Computed values

Mg4GeSe5 (I4/m) | GGA-PBEsol (remark: doubtful: two programs disagree under PBEsol) | ε_∞ (isotropic average) 11.10 | n_∞ (orientational average) 3.332